We ran r²SCAN on Y2ScN3 in P-3m1 and found that its magnetic moment per formula unit is 0.00 μB.

We ran HSEsol on CaCuP in P6<sub>3</sub>/mmc, no. 194 and found that its magnetic moment per formula unit is 0.00 μB.

We ran PBEsol on 1T-VTe<sub>2</sub> (remark: other calculations of this phase find no net moment) and found that its magnetic moment per formula unit is 0.55 μB.

When KSnCl<sub>3</sub> in Pm-3m, no. 221 is calculated with r2SCAN+rVV10, the magnetic moment per formula unit is 0.00 μB.